trigonal ordered Mg0.5Hg0.5Te (P3m1) by r²SCAN+rVV10 -> dω/dP of the highest-frequency phonon 10.4 cm-1/GPa, Gruneisen parameter of the highest phonon mode 1.71, lowest mode gamma of vibrations at 50 cm-1 or higher 1.3, bulk modulus 40 GPa